DFT results

Compound, Space group, Case, Theory, Result
TiTaNbIr, F-43m, -, HSE, lowest q = 0 optical phonon frequency ν_opt (minus sign if imaginary) 151.9 1/cm
Be4CoAl, F-43m, "Pd-for-Co substitution (Pd(Co)), 1-in-8 replacement", r²SCAN, net spin magnetisation per cell 1 Bohr magnetons; highest spin magnetic moment among all atomic sites 0.165 Bohr magnetons